LiBa₂AlSi₂ (No. 44) was studied in r2SCAN, where its conventional cell volume (Z = 2) equals 340.4 Å³.
Within r2SCAN, double perovskite Ba₂MgUO₆ is found to have a unit cell volume of 590.8 Å³ and a number of formula units Z of 4.